First-principles data

[r2SCAN+U] Bi5V2O12 (C2): Bi 6s PDOS per atom integrated over occupied states = 1.8, occupied Bi 6s band center relative to the valence band maximum = -8.54 eV, Bi 6p PDOS per atom integrated over occupied states = 1.2, occupied Bi 6p band center relative to the valence band maximum = -4.31 eV, V 3d PDOS per atom integrated over occupied states = 2.9, occupied V 3d band center relative to the valence band maximum = -3.82 eV
[r2SCAN+rVV10] Br1 Cl6 K1 (C2/m): distance to the convex hull = 45 meV atom⁻¹, E_coh per atom = 1.97 eV/atom, mass density = 2.31 g/cm3
[HSE06] Ge2 Pb1 S3 (P21/m), in the PbGe2Se3 lattice: calculated minimum vertical band gap = 0.852 eV
[PBEsol] Ga2 Sr1 (P6/mmm), uniaxially strained by +4.5% along [1-100]: average volume per atom = 25.7 A^3/atom
[r²SCAN] Hf1 N6 Y5 (C2/m): unscreened Drude plasma energy = 3.91 eV, lowest unscreened intraband plasma energy over electric-field directions = 3.71 eV, lowest plasmon excitation energy = 1.54 eV, spectral width of the transmission window above the plasmon = 0.85 eV, opaque-surface solar absorptance α_sol = 60 %, light transmittance τ_v of a 10 nm layer = 87 %
[r²SCAN] (11-20) Tb(HCO2)3 surface (R3m), outermost layer O, subsurface H, C and O, from the bulk band edges (remark: 4f levels left out): surface ionisation energy = 6.72 eV
[r²SCAN] Gd3 Ge3 Ru2 (Cmcm): zz component of the Ru electric-field-gradient tensor in its principal axis system = -5.23 ×10²¹ V/m², η of the EFG at Ru = 0.47, magnitude of the Ru quadrupole coupling constant = 58.2 MHz, highest pure quadrupole resonance frequency of ruthenium = 16.8 MHz
[HSE06] Pb2 Se1 Sn1 Te2 (P1), neutral tin-on-tellurium antisite (site 1 of 4), periodic cell with 24 atoms: calculated E_gap (HOMO-LUMO) = 0.000 eV
[r²SCAN] NiBi (Cmcm): zz component of the Ni electric-field-gradient tensor in its principal axis system = -1.87 ×10²¹ V/m², η of the EFG at Ni = 0.47, magnitude of the Ni quadrupole coupling constant = 7.32 MHz, highest pure quadrupole resonance frequency of nickel = 3.79 MHz, zz component of the Bi electric-field-gradient tensor in its principal axis system = 12.2 ×10²¹ V/m², η of the EFG at Bi = 0.23
[r2SCAN+U] Ge2 O7 Pu1 Yb1 (C2): orbital-resolved DOS at E_F for Yb 5d (eV⁻¹ per Yb atom) = 0.010, orbital-resolved DOS at E_F for Yb 4f (eV⁻¹ per Yb atom) = 3.72, orbital-resolved DOS at E_F for Pu 6d (eV⁻¹ per Pu atom) = 0.025, orbital-resolved DOS at E_F for Pu 5f (eV⁻¹ per Pu atom) = 3.73, orbital-resolved DOS at E_F for Ge 4s (eV⁻¹ per Ge atom) = 0.006, orbital-resolved DOS at E_F for Ge 4p (eV⁻¹ per Ge atom) = 0.006
[r2SCAN+rVV10] Cl6 Mg1 Sb1 Tl1 (P312): distance to the convex hull = 50 meV atom⁻¹, E_coh per atom = 3.11 eV/atom, mass density = 3.53 g/cm3, formation enthalpy with spin-orbit coupling = -1.440 eV/atom
[r2SCAN+rVV10 with HSE06 band edges] Au1 Na2 Sb1 (Cmcm), sodium-on-gold antisite, in the growth regime where the defect forms most readily: formation energy (E_F = E_g/2) = 0.64 eV
[r²SCAN] Ni2 Sn5 (C2/c): ω_p = 4.67 eV, root-mean-square Fermi velocity = 6.72 ×10⁵ m/s, figure of merit ρ_0λ = 16.1 ×10⁻¹⁶ Ω m², lowest Drude plasma frequency = 3.93 eV, largest principal plasma frequency = 5.62 eV, resistivity × MFP along the best axis = 11.6 ×10⁻¹⁶ Ω m²
[r²SCAN] hexagonal La2O3 (P-3m1), germanium-on-lanthanum substitution neighboring the hydrogen interstitial (remark: the host may rearrange around Ge_La–H_i(0); the host may rearrange around Ge_La–H_i(-2)): (0/-2) CTL above the VBM = 3.02 eV
[r²SCAN] (110) Co1 La4 Mg1 surface (F-43m), outermost layer 2 La (out of 5 La), subsurface Co, 3 La (out of 5 La) and Mg: workfunction = 2.53 eV
[r2SCAN+U+rVV10] CoRh2F11 (Iba2): orbital-resolved DOS at E_F for Co 3d (eV⁻¹ per Co atom) = 0.29, orbital-resolved DOS at E_F for Rh 4d (eV⁻¹ per Rh atom) = 2.18, orbital-resolved DOS at E_F for F 2p (eV⁻¹ per F atom) = 0.29